Calculated properties

compound	symmetry	case	experiment	functional	remark	result
CdS	P63mc, hexagonal	at the lattice parameters of CdSe	unstrained CdS (wurtzite, P63mc): band gap 2.5 eV	HSE06	-	calculated band gap 1.92 eV
HoTlF4	Cmcm, orthorhombic	-	-	HSE06	4f levels left out	calculated band gap 5.43 eV
GaTm3N	Pm-3m, cubic	-	-	PBE	-	volume per atom 20.2 Å^3/atom
GaSeCl	Pnnm, orthorhombic	-	-	HSE06+D3	-	magnetization M 0.00 Bohr magnetons per atom